Simulation summary

When W2RhIr2B5 (Imm2) is calculated with DFT (r2SCAN), the net moment per formula unit is 0.00 μB.
We ran AM05 on MnPd2Al4 (No. 12) (remark: another spin order may be lower) and found that its net moment per formula unit is 2.54 μB.
When Re2S3Te (No. 156) is calculated with PBE+D3(BJ) (remark: another spin order may be lower), the net moment per formula unit is 0.54 μB.
We ran DFT (r2SCAN) on BeGeSbP (No. 9) and found that its net moment per formula unit is 0.00 μB.
We ran DFT (r2SCAN) on Li2AcRh3 (No. 191) (remark: the magnetic order is undecided) and found that its net moment per formula unit is 0.00 μB.
When MnTi3N4 (No. 139) is calculated with DFT (r2SCAN), the net moment per formula unit is 0.00 μB.
We ran PBE+U on CsBe3NiF9 (No. 188) (remark: another spin order may be lower) and found that its net moment per formula unit is 2.00 μB.
When Ti2OSe2 (P63/m) is calculated with r2SCAN+rVV10 (remark: the magnetic order is undecided), the net moment per formula unit is 0.00 μB.